Calculated properties

With DFT-r2SCAN, we obtain for O₁₁PbTa₄ in R32, no. 155 a vibrational entropy (50 K) of 35 J/(mol K), a vibrational entropy (100 K) of 101 J/(mol K), a vibrational entropy (200 K) of 230 J/(mol K), a vibrational entropy (298 K) of 341 J/(mol K), a vibrational entropy (600 K) of 578 J/(mol K) and a vibrational entropy (1000 K) of 771 J/(mol K). Calculations on AlBe₈Mn₁₈Si₂₇ in P4mm, no. 99 (double counting: fixed, bands: r2scan, kelvin: 600) with r²SCAN+DMFT at 600 K with a fixed double counting yield a magnetic ions' share of the states at the poorer edge of the gap by DMFT, taken as 0 if there is no gap or a wide band sets it of 0.00 % and an electronic heat capacity coefficient by DMFT of 38 mJ/(mol K²). Calculations on Ta4Nb4Au in I4/mmm with DFT-r2SCAN yield an energy above hull of 3 meV/atom, a cohesive energy of 6.85 eV/atom, a states at Fermi level of 0.78 per eV per atom, an unenhanced Sommerfeld coefficient of 16.47 mJ/(mol K²), a density of 13.33 g/cm³ and a formation energy with spin-orbit coupling of -0.087 eV/atom. Calculations on A15 Mo₃Sn in Pm3̄n, no. 223 ((110)-plane biaxial strain: -0.8%) with PBEsol+DMFT yield an electronic heat capacity coefficient γ of 6.432 mJ/(mol K²). Calculations on chalcopyrite LGSe (LiGaSe2) (element: Se) with a learned potential, harmonic, on a structure that the potential relaxed and DFT didn't yield a ratio of the lowest phonon gap's upper edge to its lower (1 if there is no gap) by a learned potential of 1.19, a zero-point energy by a learned potential of 38.3 meV per atom, a vibrational entropy at 298 K by a learned potential of 125.6 J/(mol K), a mean frequency of Se's vibrations by a learned potential of 148 cm⁻¹ and a root-mean-square displacement of Se along one axis at 298 K by a learned potential of 0.111 Å. Calculations on BaAg5Ga7 in Imm2 with DFT-r2SCAN yield an energy above hull of 90 meV/atom, a cohesive energy of 2.90 eV/atom, a states at Fermi level of 0.25 per eV per atom, an unenhanced Sommerfeld coefficient of 7.7 mJ/(mol K²) and a density of 7.74 g/cm³. With DFT-r2SCAN, we obtain for Cu₃In₃O₈ in P2₁/c, no. 14 a vibrational entropy (50 K) of 18 J/(mol K), a vibrational entropy (100 K) of 70 J/(mol K), a vibrational entropy (200 K) of 185 J/(mol K), a vibrational entropy (298 K) of 283 J/(mol K), a vibrational entropy (600 K) of 496 J/(mol K) and a vibrational entropy (1000 K) of 668 J/(mol K). Calculations on a-Ti₇₀Zr₂₂Cu₈ with DFT-r2SCAN (remark: a learned potential made the glass) yield a states at Fermi level of 1.2 per eV per atom and a bare Sommerfeld coefficient of 3.2 ×10⁻⁴ k_B/K per atom. With DFT-r2SCAN, we obtain for IrO₆PtSr in P312, no. 149 an isochoric heat capacity (50 K) of 32.4 J/(mol K), an isochoric heat capacity (100 K) of 72.0 J/(mol K), an isochoric heat capacity (200 K) of 132.3 J/(mol K), an isochoric heat capacity (298 K) of 168.3 J/(mol K), an isochoric heat capacity (600 K) of 207.0 J/(mol K) and an isochoric heat capacity (1000 K) of 217.8 J/(mol K). With DFT-r2SCAN, we obtain for Ru₃Ta₂V in Pmma, no. 51 an energy above hull of 63 meV/atom, a cohesive energy of 6.92 eV/atom, a states at Fermi level of 0.58 per eV per atom, an unenhanced Sommerfeld coefficient of 8.16 mJ/(mol K²), a density of 13.24 g/cm³ and a formation energy with spin-orbit coupling of -0.349 eV/atom. With r²SCAN+rVV10, we obtain for Ag₂BaP₂Sr in P3̄m1, no. 164 an isochoric heat capacity (50 K) of 62.4 J/(mol K), an isochoric heat capacity (100 K) of 108.0 J/(mol K), an isochoric heat capacity (200 K) of 135.6 J/(mol K), an isochoric heat capacity (298 K) of 142.8 J/(mol K), an isochoric heat capacity (600 K) of 148.2 J/(mol K) and an isochoric heat capacity (1000 K) of 148.8 J/(mol K). With r²SCAN+U, we obtain for Fe₂Mg₃O₇ in Cmc2₁, no. 36 an isochoric heat capacity (50 K) of 17 J/(mol K), an isochoric heat capacity (100 K) of 70 J/(mol K), an isochoric heat capacity (200 K) of 172 J/(mol K), an isochoric heat capacity (298 K) of 226 J/(mol K), an isochoric heat capacity (600 K) of 277 J/(mol K) and an isochoric heat capacity (1000 K) of 292 J/(mol K).